Calculated properties

Task: estimate the HSE06 result for ordered RbBa0.5Sr0.5Sb (P-4m2).
Answer: lowest ω_opt(Γ) (< 0 if imaginary) 48.90 cm-1

Q: What does r2SCAN give for PdSi2 (I4/mcm)?
A: The lowest ω_opt(Γ) (< 0 if imaginary) is 67.11 cm-1.